Simulation summary

cubic ZrPbO3 (space group Pm-3m), O 1s core level by HSE06 -> binding energy from the valence band top 526.09 eV
Nb(110)/hexagonal La(0001) by r2SCAN+rVV10 -> work of separation 2.68 J/m², shortest distance across 2.86 Å, contact potential 1.35 eV